r2SCAN run on ScTi3N5 in Cmc21 finished: calculated band gap = 0.3 eV
r2SCAN run on Ni14CuAl in Amm2 finished: electric field gradient (EFG) V_zz at copper nuclei = 2.94 ×10²¹ V/m², EFG asymmetry (Cu) = 0.40, unsigned quadrupole coupling constant (QCC) of Cu = 15.7 MHz, frequency of the uppermost Cu NQR line = 8.03 MHz, electric field gradient (EFG) V_zz at aluminum nuclei = 0.52 ×10²¹ V/m², EFG asymmetry (Al) = 0.09
r2SCAN run on V6FePd in Pm-3 finished: V-3d N(E_F) per eV per V atom = 0.73, Fe-3d N(E_F) per eV per Fe atom = 0.44, Pd-4d N(E_F) per eV per Pd atom = 0.24
r²SCAN+rVV10 with HSE06 band edges run on Zn3P2 (101) [P42/nmc]/SrIn2P2 (0001) [P63/mmc] heterojunction finished: E_v(film) - E_v(substrate) = -0.258 eV, E_c(film) - E_c(substrate) = -0.0893 eV
r2SCAN run on hR24-WB3 in R-3m finished: high-frequency edge of the phonon DOS = 991 1/cm, phonon band centre = 555 1/cm, equivalent Debye temperature for the first phonon frequency moment = 1065 K, largest frequency gap in the phonon band structure = 168 1/cm, vibrational zero-point energy = 103.2 meV atom⁻¹, specific heat c_v at 298 K = 0.266 J/g·K
r2SCAN run on Sr2Ce2O5 in Cmcm finished: bulk modulus B_0 = 102 GPa
r2SCAN run on RaGdF5 in C2/c finished: E above hull = 0.0 meV atom⁻¹, atomisation energy per atom = 5.70 eV atom⁻¹, theoretical density = 7.03 g/cc, E_form (SOC) = -4.288 eV atom⁻¹
r²SCAN+rVV10 run on C11H14Cl3NO6 in P21 finished: electric field gradient (EFG) V_zz at nitrogen nuclei = -7.20 ×10²¹ V/m², EFG asymmetry (N) = 0.37, unsigned quadrupole coupling constant (QCC) of N = 3.56 MHz, frequency of the uppermost N NQR line = 3.00 MHz
r2SCAN run on K3BiO4 in P-1 finished: averaged K self-IFC = 44 N/m, averaged Bi self-IFC = 483 N/m, averaged O self-IFC = 139 N/m
PET-OMat-S (machine-learned potential) run on Ag2B in P63/mmc finished: VRH shear modulus G = 35.93 GPa, Hill Young's modulus E_H = 96.06 GPa, elastic stiffness constant C11 = 127.4 GPa, elastic stiffness constant C12 = 70.73 GPa, elastic stiffness constant C13 = 83.27 GPa, elastic stiffness constant C33 = 167.7 GPa
HSE06 run on ordered Hf0.25Zr0.25Ti0.5N in R-3m, O_{N} (next to 3 Hf and 3 Ti), 6.25% O-doped finished: density of states N(E) averaged over approximately E_F ± 0.4 eV = 0.310 states/eV per atom
r²SCAN+rVV10 run on La3BiTe2 in Cmmm finished: plasma frequency = 3.79 eV, rms band velocity at the Fermi level = 6.03 ×10⁵ m/s, resistivity–mean free path product (ρλ) = 21.3 ×10⁻¹⁶ Ω m², min. plasma freq. = 3.43 eV, largest principal value of ω_p = 3.97 eV, ρλ product along the best axis = 19.7 ×10⁻¹⁶ Ω m²
HSE06 run on Cu4SnPbS6 in Cm finished: heat of formation = -0.4 eV atom⁻¹
r2SCAN run on ordered Mg0.5Cd0.5S in R3m, for T = 300 K finished: a-axis lattice thermal conductivity = 15 W m⁻¹ K⁻¹, b-direction phonon thermal conductivity k_ph = 15 W m⁻¹ K⁻¹, phonon thermal conductivity parallel to c = 9.5 W m⁻¹ K⁻¹
r²SCAN+U run on CaCrTi(PO4)3 in R3c finished: bulk modulus B_0 = 140 GPa
r2SCAN run on Sr2MgAlN3 in P-1 finished: magnetic moment per atom = 0.0 μB/atom
PBEsol run on ordered Al0.25Ga0.75P0.5Sb0.5 in C2, -1% (100) biaxial strain (remark: doubtful) finished: mean clamped-ion dielectric constant = 13.14, mean long-wavelength refractive index = 3.625
r2SCAN run on CaLa5Sn3 in P63/mcm finished: total m_s (with SOC) = 3.68 μB per formula unit
HSE06 run on NaMn3V4O12 in C2/m finished: largest sphere-integrated Mn moment magnitude = 3.69 Bohr magnetons, largest sphere-integrated V moment magnitude = 1.19 Bohr magnetons
r²SCAN+rVV10 run on Ba2SrGa2As4 in C2/m, for T = 300 K finished: frequency at which the normalised accumulated lattice thermal conductivity for 100 nm crystallites reaches 50% = 48 1/cm, frequency at which the normalised accumulated lattice thermal conductivity for 100 nm crystallites reaches 90% = 105 1/cm
r²SCAN+rVV10 run on C9H12LiNO3 in P-1 finished: E above hull = 161 meV atom⁻¹, atomisation energy per atom = 4.72 eV atom⁻¹, theoretical density = 1.41 g/cc
HSE06 run on Cs2TiO3 in Cmcm finished: calculated band gap = 5.0 eV
PET-OMat-S (machine-learned potential) run on (0 0 1)-oriented CrRh2 surface in I41/amd, 5.6 Å thick film finished: surface energy σ = 2.5 J m⁻²
PBEsol + spin-orbit coupling run on SrPd2SnSi in P4/nmm finished: superconducting gap Δ = 0.22 meV, relative spread of SC gap values = 100 %, London length λ_L = 53 nm, ξ = 360 nm, γ (with electron-phonon mass enhancement) = 8.8 mJ/(K² mol of formula units), total DOS at the Fermi level (both spins) = 0.47 per eV per atom